Calculated properties

- Ca₃CuSi₃ (space group C2/m): r2SCAN single-crystal elastic constant C46 4.2 GPa
- MnSb₃(PO₄)₆ (space group P1): r2SCAN+U single-crystal elastic constant C44 55.5 GPa, single-crystal elastic constant C55 34.9 GPa, single-crystal elastic constant C66 42.9 GPa, single-crystal elastic constant C14 13.4 GPa, single-crystal elastic constant C15 3.7 GPa, single-crystal elastic constant C16 9.6 GPa
- Y₂AuGa₃ (space group P3m1): r2SCAN single-crystal elastic constant C11 168 GPa, single-crystal elastic constant C12 70.5 GPa, single-crystal elastic constant C13 52.2 GPa, single-crystal elastic constant C33 111 GPa, single-crystal elastic constant C44 67.8 GPa, single-crystal elastic constant C14 -3.6 GPa
- Ga₂BiAs (space group R3m): r2SCAN+rVV10 single-crystal elastic constant C11 100 GPa, single-crystal elastic constant C12 35.8 GPa, single-crystal elastic constant C13 28.5 GPa, single-crystal elastic constant C33 114 GPa, single-crystal elastic constant C44 27.8 GPa, single-crystal elastic constant C14 -8.4 GPa
- Ba₃YSb₂O₉ (space group P3̄m1): r2SCAN single-crystal elastic constant C11 248 GPa, single-crystal elastic constant C12 84.3 GPa, single-crystal elastic constant C13 86.7 GPa, single-crystal elastic constant C33 230 GPa, single-crystal elastic constant C44 89.0 GPa, single-crystal elastic constant C14 -10.0 GPa
- La₆Al₂ON (space group Fm3̄m): r2SCAN+rVV10 single-crystal elastic constant C11 139 GPa, single-crystal elastic constant C12 37.6 GPa, single-crystal elastic constant C44 40.7 GPa
- Ca2CuRh3O8 (space group Cm): r2SCAN single-crystal elastic constant C46 -2.7 GPa
- Ruddlesden-Popper Ca₄Ti₃O₁₀: r2SCAN single-crystal elastic constant C44 98.2 GPa, single-crystal elastic constant C55 97.6 GPa, single-crystal elastic constant C66 91.8 GPa